First-principles data

Within r2SCAN+rVV10, La2BeSi5 in Amm2 is found to have a conventional cell volume (Z = 2) of 303.5 Å³ and a volume per atom of 18.97 Å³.

Cs2CrF4 in P4/mmm was studied in r2SCAN+U, where its conventional cell volume (Z = 1) equals 174.1 Å³.

Within DFT (PBEsol), LaCu2 in P6/mmm is found to have a conventional cell volume (Z = 1) of 59.12 Å³.

CaPb2PSb in P3m1 was studied in DFT (PBEsol), where its conventional cell volume (Z = 1) equals 148.7 Å³ and its volume per atom equals 29.74 Å³.

HfZrPd in P4/nmm was studied in r2SCAN meta-GGA, where its conventional cell volume equals 117.8 Å³ and its number of formula units Z equals 2.

RuSbP in Pmn21 was studied in r2SCAN meta-GGA, where its conventional cell volume (Z = 2) equals 107.5 Å³.

Na2YNpTe4 in P2/m was studied in r2SCAN+rVV10, where its conventional cell volume equals 255.8 Å³, its number of atoms in the cell equals 8 and its volume per atom equals 31.97 Å³.

BaLaSbSe in R3m was studied in HSE06 hybrid DFT, where its conventional cell volume (hexagonal axes) equals 431.5 Å³ and its number of atoms in the cell equals 12.

Within r2SCAN+rVV10, In4Sn in R-3m is found to have a conventional cell volume (hexagonal axes, Z = 3) of 390.0 Å³.

SnAs2S2Te2 in I-4m2 was studied in DFT-LDA, where its conventional cell volume equals 339.2 Å³, its number of formula units Z equals 2 and its volume per atom equals 24.23 Å³.

Within r2SCAN meta-GGA, Sr2CrTaO6 in I4/m (remark: not the ground state) is found to have a conventional cell volume (Z = 2) of 245.0 Å³.

LuInAl2O6 in R3 was studied in AM05, where its conventional cell volume (hexagonal axes) equals 305.2 Å³ and its number of atoms in the cell equals 30.

Within DFT-LDA, niobium indium carbide MAX phase in P63/mmc is found to have a conventional cell volume of 121.4 Å³, a number of formula units Z of 2 and a volume per atom of 15.17 Å³.

Within r2SCAN meta-GGA, RbKCa2P2 in P4mm is found to have a conventional cell volume of 193.4 Å³ and a number of formula units Z of 1.

Within r2SCAN+rVV10, MoO2(SeO3) in P21/m is found to have a conventional cell volume (14 atoms) of 197.3 Å³ and a volume per atom of 14.09 Å³.

Within DFT (PBEsol), anatase hafnium oxide is found to have a conventional cell volume (12 atoms) of 165.1 Å³.

Within r2SCAN meta-GGA, Mg2Rh5AlB2 in P4/mbm is found to have a conventional cell volume of 252.8 Å³ and a number of atoms in the cell of 20.

Within DFT-LDA, CsZn4Bi2As in P4/mmm is found to have a conventional cell volume of 202.2 Å³ and a number of atoms in the cell of 8.

KScHf2Se6 in Amm2 was studied in DFT (PBE), where its conventional cell volume equals 573.9 Å³, its number of formula units Z equals 2 and its volume per atom equals 28.70 Å³.

NaLiSc2Te4 in P-3m1 was studied in r2SCAN+rVV10, where its conventional cell volume equals 216.4 Å³, its number of formula units Z equals 1 and its volume per atom equals 27.05 Å³.

TiIn3O6 in R3 was studied in DFT (PBE), where its conventional cell volume (hexagonal axes, 30 atoms) equals 384.5 Å³.

Within r2SCAN+rVV10, AgTe5 in P-1 is found to have a conventional cell volume of 355.0 Å³, a number of formula units Z of 2 and a volume per atom of 29.58 Å³.

Within r2SCAN+rVV10, Mg2Cd2TeSe3 in C2 is found to have a conventional cell volume of 459.8 Å³, a number of formula units Z of 2 and a volume per atom of 28.74 Å³.

BaSr3Pd in Pm-3m was studied in PET-OMat-S (machine-learned potential), where its conventional cell volume equals 235.7 Å³ and its number of formula units Z equals 1.